1. TaNbW$_2$ (space group #10): PBEsol+DMFT linear specific heat coefficient γ 7.096 mJ/(mol K²)
2. Y$_6$CoBiSb (space group #174), +1% biaxial strain in the (10-10) plane: PBEsol+DMFT linear specific heat coefficient γ 36.000 mJ/(mol K²)
3. Hf$_5$FeZn$_4$ (space group #123): PBEsol+DMFT linear specific heat coefficient γ 22.39 mJ/(mol K²)
4. iron monoboride (FeB) (space group #63): PBEsol+DMFT linear specific heat coefficient γ 29.08 mJ/(mol K²) [experimental value: FeB (Pnma): Sommerfeld coefficient = 10.33 mJ/(mol K²)]
5. Rh$_2$CuGe (space group #225): PBEsol+DMFT linear specific heat coefficient γ 4.120 mJ/(mol K²)
6. Hf2ZrNbN4 (space group R-3m), (11-20) surface, 4.7 Å film: PBEsol+DMFT linear specific heat coefficient γ 14.408 mJ/(mol K²)
7. MgNiN (space group #123), (110) surface, 8.8 Å film: PBEsol+DMFT linear specific heat coefficient γ 8.520 mJ/(mol K²)
8. Ru$_2$Pt$_3$ (space group #166): PBEsol+DMFT linear specific heat coefficient γ 13.395 mJ/(mol K²)
9. Ru$_4$Ni$_5$ (space group #139), on the lattice of Fe4Ni5: PBEsol+DMFT linear specific heat coefficient γ 38.727 mJ/(mol K²)
10. PtNi$_8$ (space group #139), (100) surface, 3.7 Å film: PBEsol+DMFT linear specific heat coefficient γ 330.12 mJ/(mol K²)
11. Zn$_2$VSe$_2$S$_2$ (space group #5), 1 + 1 superlattice: PBEsol+DMFT linear specific heat coefficient γ 26.439 mJ/(mol K²)
12. Pt$_3$Ni$_7$ (space group #38): PBEsol+DMFT linear specific heat coefficient γ 109.4 mJ/(mol K²)